formula; symmetry; system; theory; remark; result
MgBeSi2As4; I-4; -; r²SCAN shifted to the HSE06 gap; -; "static index of refraction (electronic only) 3.03; ε∞ 9.17; index of refraction at 589 nm 3.44; double refraction at long wavelengths 0.042; Δn(589 nm) 0.092; direct-transition absorption onset at α = 1 × 10⁴ cm⁻¹ 2.29 eV"
CaSnSeS; Pmm2; -; HSE06+SOC; -; "undoped a-axis Seebeck coefficient at 300 K 30 μV K⁻¹; undoped a-axis Seebeck coefficient at 600 K -11 μV K⁻¹; undoped a-axis Seebeck coefficient at 900 K -36 μV K⁻¹; Sb (undoped, 300 K) 211 μV K⁻¹; Sb (undoped, 600 K) 202 μV K⁻¹; Sb (undoped, 900 K) 194 μV K⁻¹"
Al2 Cu9 Ga1; P4/mmm; -; r2SCAN; -; "real relative permittivity (n² − k²) at 633 nm -8.4; imaginary relative permittivity (2nk) at 633 nm 4.7"
In5 Ti7; C2/m; -; r2SCAN; -; net magnetic moment μ 0.00 Bohr magnetons per atom
zinc-blende GaAs; F-43m; -; r2SCAN; -; "Frohlich constant for electrons 0.056; conduction-band polaron binding energy 2.0 meV; effective mass of the electron polaron 0.053 m_e; hole Fröhlich coupling constant 0.147; polaron binding energy for holes 5.2 meV; polaron effective mass mp* (holes) 0.40 m_e"
Co2 Lu4 Ni1 Zn1; R-3m; -; r2SCAN; -; cell volume per atom 17.9 Å^3/atom
Br6 Na2 Zr1; R-3; -; HSE06; -; calculated Eg 3.85 eV
Al1 Ca1 Ga2 Pt1; Imm2; -; r2SCAN; -; enthalpy of formation -0.77 eV/atom
Al2GeSe; I-42d; interstitial Ge; r²SCAN with HSE06 band edges; -; "zero-phonon line for hole capture in charge state 0 1.02 eV; dFC (hole capture, initial charge state 0) 0.32 eV; average phonon energy for hole capture in charge state 0 25 meV; Huang–Rhys factor (lower bound) for hole capture in the 0 charge state 12.8; classical energy barrier for hole capture by multiphonon emission at charge 0 0.39 eV; PL band maximum ħω_max for radiative capture of a VBM hole in charge state 0 0.70 eV"
InGe2TaO8; I-4m2; -; r2SCAN; -; incompressibility 222 GPa
(113)-oriented In3 Pt12 Ti1 surface; P4/mmm; -; r2SCAN; -; surface energy σ 1.72 J/m2
ordered HgGeAs0.5P1.5; C2; -; r²SCAN+SOC; -; "magnitude of the valence-band spin splitting 10 meV; VB spin-splitting coefficient α 2.1 eV Å; CB spin splitting 11 meV; conduction band spin splitting parameter αc 2.1 eV Å"
CrPO4 (chromium orthophosphate); Pnma; -; r²SCAN+U; -; "chromium electric field gradient (Vzz) -5.09 ×10²¹ V/m²; ηQ(Cr) 0.12; absolute value of the nuclear quadrupole coupling constant of chromium 18.5 MHz; highest zero-field quadrupole resonance frequency of the Cr nuclei 9.26 MHz; phosphorus electric field gradient (Vzz) 2.84 ×10²¹ V/m²; ηQ(P) 0.95"
Co2 Ru6 V3 Zn1; P-3m1; double counting: fixed, bands: pbesol, kelvin: 600; PBEsol+DMFT at 600 K with a fixed double counting, paramagnetic; -; "PM-state E_gap (DMFT) 0.0 eV; DMFT quasiparticle mass enhancement m*/mb 2.29; Sommerfeld constant per formula unit calculated within DMFT 116.6 mJ/(mol K²); DMFT long-time local moment along one axis in the paramagnetic state, maximum over sites 1.28 μB; maximum DMFT instantaneous local moment √⟨m_z²⟩ 1.79 μB"
ordered ScSb0.2As0.8; I4/m; -; r2SCAN; -; incompressibility 86 GPa
At2 Hg1; Cmc21; -; PET-MAD-S 1.6+D3(BJ) (machine-learned potential); doubtful: it relaxed to a cell whose proportions differ from the given one's by over 8%; cell volume per atom 43.0 Å^3/atom